[r2SCAN meta-GGA] antiperovskite Ti3InC (Pm-3m): volume of the conventional unit cell (Z = 1) = 75.76 Å³
[PET-OMat-S+D3(BJ) (machine-learned potential)] Ca₅OSe₄ (I4/mmm): conventional cell volume = 466.8 Å³, number of atoms in the cell = 20